First-principles data

Ce2CoGa9Ge2 in P4/nmm | r²SCAN | ħω_p: 2.43 eV | root mean square (RMS) electron velocity on the Fermi surface: 2.81 ×10⁵ m/s | interconnect figure of merit ρλ: 26.2 ×10⁻¹⁶ Ω m² | smallest intraband plasma frequency: 1.35 eV | plasma frequency along the direction where it is highest: 2.81 eV | ρ × λ (best axis): 20.0 ×10⁻¹⁶ Ω m²
Ca-Zn-Ga compound CaZnGa in Pnma, orthorhombic | r²SCAN | ħω_p: 4.02 eV | root mean square (RMS) electron velocity on the Fermi surface: 5.40 ×10⁵ m/s | interconnect figure of merit ρλ: 18.0 ×10⁻¹⁶ Ω m² | smallest intraband plasma frequency: 3.46 eV | plasma frequency along the direction where it is highest: 4.71 eV | ρ × λ (best axis): 13.5 ×10⁻¹⁶ Ω m²
Y4Nb2Sn3C3 (yttrium niobium tin carbide) in C2/c, monoclinic | r²SCAN | ħω_p: 2.42 eV | root mean square (RMS) electron velocity on the Fermi surface: 3.34 ×10⁵ m/s | interconnect figure of merit ρλ: 29.8 ×10⁻¹⁶ Ω m² | smallest intraband plasma frequency: 1.54 eV | plasma frequency along the direction where it is highest: 2.96 eV | ρ × λ (best axis): 20.8 ×10⁻¹⁶ Ω m²
V3Cr2 in I4/mmm | r²SCAN | ħω_p: 6.17 eV | root mean square (RMS) electron velocity on the Fermi surface: 4.41 ×10⁵ m/s | interconnect figure of merit ρλ: 6.00 ×10⁻¹⁶ Ω m² | smallest intraband plasma frequency: 5.16 eV | plasma frequency along the direction where it is highest: 6.61 eV | ρ × λ (best axis): 5.24 ×10⁻¹⁶ Ω m²